Calculated properties

We ran r2SCAN+U on Y<sub>4</sub>MnFe<sub>7</sub>O<sub>20</sub> in P2 and found that its unit cell volume (Z = 1) is 359.0 Å³.

We ran PET-OMat-S (machine-learned potential) on Ba<sub>2</sub>LaCo<sub>3</sub>O<sub>7</sub> in Pmmm and found that its unit cell volume is 187.2 Å³ and its number of formula units Z is 1.

When CrTeBr in I4<sub>1</sub>md is calculated with r2SCAN+rVV10, the unit cell volume (24 atoms) is 633.6 Å³ and the volume per atom is 26.40 Å³.

We ran MACE-MPA-0+D3(BJ) (machine-learned potential) on Ti<sub>2</sub>Pt<sub>2</sub>InBi in I-42d and found that its unit cell volume (24 atoms) is 484.7 Å³.

When BiNbO<sub>4</sub> in I4<sub>1</sub>/a is calculated with optB88-vdW, the unit cell volume is 333.5 Å³ and the number of atoms in the cell is 24.

When BiSbO3 in Imma is calculated with GGA-PBE, the unit cell volume is 764.8 Å³ and the number of atoms in the cell is 40.

We ran r2SCAN+rVV10 on Tl<sub>2</sub>CdSnSe<sub>4</sub> in I-42m and found that its unit cell volume is 445.6 Å³ and its number of atoms in the cell is 16.

We ran MACE-MPA-0 (machine-learned potential) on Mg<sub>2</sub>Zn<sub>2</sub>S<sub>3</sub>Se in Pm and found that its unit cell volume is 181.0 Å³, its number of formula units Z is 1 and its volume per atom is 22.62 Å³.

When Mg<sub>2</sub>Cd<sub>3</sub>S<sub>4</sub>Se in I-4m2 is calculated with r²SCAN, the unit cell volume is 499.7 Å³, the number of formula units Z is 2 and the volume per atom is 24.98 Å³.

When rhombohedral perovskite HgTiO<sub>3</sub> in R3c is calculated with r2SCAN+D4, the unit cell volume (hexagonal axes) is 342.9 Å³, the number of formula units Z is 6 and the volume per atom is 11.43 Å³.

We ran LDA on K<sub>2</sub>S in P6<sub>3</sub>/mmc and found that its unit cell volume (6 atoms) is 154.3 Å³.

When Mn<sub>13</sub>Co<sub>2</sub> in C2/m is calculated with PET-OMat-S (machine-learned potential), the unit cell volume (Z = 2) is 333.8 Å³ and the volume per atom is 11.13 Å³.

When Fe<sub>2</sub>MnGa in Fm-3m is calculated with B3LYP, the unit cell volume (Z = 4) is 225.9 Å³.

When Mg<sub>3</sub>CuO<sub>4</sub> in Pm-3m is calculated with GGA-PBEsol, the unit cell volume is 74.00 Å³, the number of formula units Z is 1 and the volume per atom is 9.250 Å³.

We ran LDA on ZnBiP in P3m1 and found that its unit cell volume is 61.78 Å³ and its number of atoms in the cell is 3.

When fcc Au is calculated with LAK, the unit cell volume is 77.13 Å³ and the number of atoms in the cell is 4.